Simulation summary

- intermetallic TiBi₄ (space group Ibam): r2SCAN+rVV10 PDOS(E_F) of titanium 3d orbitals per eV per atom of Ti 0.97, PDOS(E_F) of bismuth 6s orbitals per eV per atom of Bi 0.036, PDOS(E_F) of bismuth 6p orbitals per eV per atom of Bi 0.41
- intermetallic Sc₄Pd₂AuIn (space group R3̄m): r²SCAN PDOS(E_F) of scandium 3d orbitals per eV per atom of Sc 0.79, PDOS(E_F) of palladium 4d orbitals per eV per atom of Pd 0.22, PDOS(E_F) of gold 5d orbitals per eV per atom of Au 0.064, PDOS(E_F) of indium 5s orbitals per eV per atom of In 0.040, PDOS(E_F) of indium 5p orbitals per eV per atom of In 0.31
- intermetallic Au₂SnBi (space group Pm): r²SCAN PDOS(E_F) of gold 5d orbitals per eV per atom of Au 0.10, PDOS(E_F) of tin 5s orbitals per eV per atom of Sn 0.10, PDOS(E_F) of tin 5p orbitals per eV per atom of Sn 0.53, PDOS(E_F) of bismuth 6s orbitals per eV per atom of Bi 0.030, PDOS(E_F) of bismuth 6p orbitals per eV per atom of Bi 0.59
- CaPt₄Si₁₂ (calcium platinum silicide) (space group Im3̄): r²SCAN PDOS(E_F) of calcium 3d orbitals per eV per atom of Ca 0.24, PDOS(E_F) of platinum 5d orbitals per eV per atom of Pt 0.14, PDOS(E_F) of silicon 3p orbitals per eV per atom of Si 0.57
- intermetallic La₂Ag₅Ga₃ (space group Ibam): r²SCAN PDOS(E_F) of lanthanum 5d orbitals per eV per atom of La 1.10, PDOS(E_F) of lanthanum 4f orbitals per eV per atom of La 0.11, PDOS(E_F) of silver 4d orbitals per eV per atom of Ag 0.083, PDOS(E_F) of gallium 4s orbitals per eV per atom of Ga 0.052, PDOS(E_F) of gallium 4p orbitals per eV per atom of Ga 0.81
- SmRu₂P₂ (samarium ruthenium phosphide) (space group I4/mmm): r²SCAN PDOS(E_F) of samarium 5d orbitals per eV per atom of Sm 0.52, PDOS(E_F) of ruthenium 4d orbitals per eV per atom of Ru 0.49, PDOS(E_F) of phosphorus 3p orbitals per eV per atom of P 0.15
- intermetallic BaCa₄Zn₂ (space group Cmmm): r²SCAN PDOS(E_F) of barium 5d orbitals per eV per atom of Ba 1.57, PDOS(E_F) of calcium 3d orbitals per eV per atom of Ca 0.67, PDOS(E_F) of zinc 3d orbitals per eV per atom of Zn 0.004
- ErFe₂Ge₂ (erbium iron germanide) (space group I4/mmm): r²SCAN PDOS(E_F) of erbium 5d orbitals per eV per atom of Er 0.35, PDOS(E_F) of iron 3d orbitals per eV per atom of Fe 0.40, PDOS(E_F) of germanium 4s orbitals per eV per atom of Ge 0.015, PDOS(E_F) of germanium 4p orbitals per eV per atom of Ge 0.15
- intermetallic Pd₄AgZn₁₅ (space group P4/mmm): r²SCAN PDOS(E_F) of palladium 4d orbitals per eV per atom of Pd 0.13, PDOS(E_F) of silver 4d orbitals per eV per atom of Ag 0.028, PDOS(E_F) of zinc 3d orbitals per eV per atom of Zn 0.005
- intermetallic Sr₂PtIn (space group Amm2): r²SCAN PDOS(E_F) of strontium 4d orbitals per eV per atom of Sr 0.53, PDOS(E_F) of platinum 5d orbitals per eV per atom of Pt 0.22, PDOS(E_F) of indium 5s orbitals per eV per atom of In 0.038, PDOS(E_F) of indium 5p orbitals per eV per atom of In 0.77
- intermetallic Pr₂Co₁₅Al₂ (space group R3̄m): r²SCAN PDOS(E_F) of praseodymium 5d orbitals per eV per atom of Pr 0.42, PDOS(E_F) of cobalt 3d orbitals per eV per atom of Co 0.65, PDOS(E_F) of aluminum 3p orbitals per eV per atom of Al 0.27
- Li2Cu2HfTe4 (space group C2/m): r2SCAN+rVV10 PDOS(E_F) of copper 3d orbitals per eV per atom of Cu 0.058, PDOS(E_F) of hafnium 5d orbitals per eV per atom of Hf 0.33, PDOS(E_F) of tellurium 5s orbitals per eV per atom of Te 0.001, PDOS(E_F) of tellurium 5p orbitals per eV per atom of Te 0.11
- intermetallic Mg₈NiIn₂ (space group Immm): r²SCAN PDOS(E_F) of nickel 3d orbitals per eV per atom of Ni 0.29, PDOS(E_F) of indium 5s orbitals per eV per atom of In 0.066, PDOS(E_F) of indium 5p orbitals per eV per atom of In 0.67
- intermetallic PdPt₂Ag₄ (space group R3̄m): r²SCAN PDOS(E_F) of palladium 4d orbitals per eV per atom of Pd 0.67, PDOS(E_F) of platinum 5d orbitals per eV per atom of Pt 0.53, PDOS(E_F) of silver 4d orbitals per eV per atom of Ag 0.036
- intermetallic Ni₆ZnAl₈ (space group R3̄): r²SCAN PDOS(E_F) of nickel 3d orbitals per eV per atom of Ni 0.26, PDOS(E_F) of zinc 3d orbitals per eV per atom of Zn 0.016, PDOS(E_F) of aluminum 3p orbitals per eV per atom of Al 0.20
- intermetallic Sc₄TaRh₅ (space group P4/mmm): r²SCAN PDOS(E_F) of scandium 3d orbitals per eV per atom of Sc 0.28, PDOS(E_F) of tantalum 5d orbitals per eV per atom of Ta 1.21, PDOS(E_F) of rhodium 4d orbitals per eV per atom of Rh 0.44
- MgTi2Pt3 (space group P4/mmm): r²SCAN PDOS(E_F) of titanium 3d orbitals per eV per atom of Ti 0.81, PDOS(E_F) of platinum 5d orbitals per eV per atom of Pt 0.18
- intermetallic La₃Ir₄Sn₄ (space group I4̄3m): r²SCAN PDOS(E_F) of lanthanum 5d orbitals per eV per atom of La 0.22, PDOS(E_F) of lanthanum 4f orbitals per eV per atom of La 0.023, PDOS(E_F) of iridium 5d orbitals per eV per atom of Ir 0.18, PDOS(E_F) of tin 5s orbitals per eV per atom of Sn 0.005, PDOS(E_F) of tin 5p orbitals per eV per atom of Sn 0.055
- SrIrPdGaSn (space group P4/nmm): r²SCAN PDOS(E_F) of tin 5p orbitals per eV per atom of Sn 0.58
- intermetallic Zr₄FeAu (space group P4/mcc): r²SCAN PDOS(E_F) of zirconium 4d orbitals per eV per atom of Zr 0.68, PDOS(E_F) of iron 3d orbitals per eV per atom of Fe 0.41, PDOS(E_F) of gold 5d orbitals per eV per atom of Au 0.069
- intermetallic Sc₆Ag₅Zn (space group Cmmm): r²SCAN PDOS(E_F) of scandium 3d orbitals per eV per atom of Sc 0.90, PDOS(E_F) of silver 4d orbitals per eV per atom of Ag 0.063, PDOS(E_F) of zinc 3d orbitals per eV per atom of Zn 0.013
- intermetallic Y₂Pt₅Zn₅ (space group Pmmm): r²SCAN PDOS(E_F) of yttrium 4d orbitals per eV per atom of Y 0.84, PDOS(E_F) of platinum 5d orbitals per eV per atom of Pt 0.19, PDOS(E_F) of zinc 3d orbitals per eV per atom of Zn 0.013
- ordered Nb₃W₀.₅Mo₀.₅ (space group Amm2): r²SCAN PDOS(E_F) of niobium 4d orbitals per eV per atom of Nb 0.94, PDOS(E_F) of tungsten 5d orbitals per eV per atom of W 0.72, PDOS(E_F) of molybdenum 4d orbitals per eV per atom of Mo 0.73
- intermetallic Sc₃Cu (space group Pnma): r²SCAN PDOS(E_F) of scandium 3d orbitals per eV per atom of Sc 0.38, PDOS(E_F) of copper 3d orbitals per eV per atom of Cu 0.039